When Ca2La2Sb3 [I213] is calculated with a learned potential, quasi-harmonic to first order, on a structure that the potential relaxed and DFT didn't, the thermal expansion along c at 300 K by a learned potential is 12.7 10⁻⁶/K.